Within r2SCAN, Cd2Mg4Se3Te3 [P3m1] is found to have a unit cell volume of 366.2 Å³ and a number of formula units Z of 1.